DFT results

According to r2SCAN0, Ca2LaInS4 in P2/m (+1.2% biaxial strain parallel to (001)) has a calculated energy gap of 1.3 eV.
According to HSE06, stannite Cu2MnSnSe4 (+2% biaxial strain parallel to (001)) (remark: doubtful) has a calculated energy gap of 0.7 eV. When unstrained Cu2MnSnSe4 (kesterite, I-4) is measured, the band gap is 0.88 eV (direct).
According to HSE06, Sr4SiTeSe in I212121 has a calculated energy gap of 1.4 eV.
At the HSE06 level, TiNiGe in P-62m shows a calculated energy gap of 0.0 eV.
According to HSE06, LuGaSe2 in R-3m has a calculated energy gap of 0.9 eV.
According to GW (G₀W₀@r2SCAN), InBF4 in Pnma has a calculated energy gap of 7.8 eV.
At the HSE06 level, NaTlNbCl6 in P-31c shows a calculated energy gap of 1.4 eV.
At the HSE06 level, Al6Ge5 in R-3c shows a calculated energy gap of 0.8 eV.
According to HSE06, Sn5S2Te3 in R-3m has a calculated energy gap of 0.0 eV.
According to HSE12s, LaRhPt in Imma has a calculated energy gap of 0.0 eV.
At the HSEsol level, Ta2NbGa2 in P4/mbm shows a calculated energy gap of 0.0 eV.
According to HSE06+D3(BJ), C12H10N2Te2 in P1 (at 1.5 GPa) has a calculated energy gap of 2.3 eV.
At the HSE06 level, Tl2AuBr4 in P4/mmm shows a calculated energy gap of 1.3 eV.
According to HSE06, Li4CuI5 in R3m has a calculated energy gap of 3.5 eV.
According to PBEsol, Ag2ZnO4 in Fd-3m (remark: doubtful: a missing or small moment may come from starting with too little spin, or none) has a calculated energy gap of 0.0 eV.
At the vdW-DF3-opt1 level, Zn2Hg2SSeTe2 in Pmm2 shows a calculated energy gap of 0.0 eV.